body-centered cubic Rb was studied in PBE, where its unit cell volume (2 atoms) equals 182.2 Å³.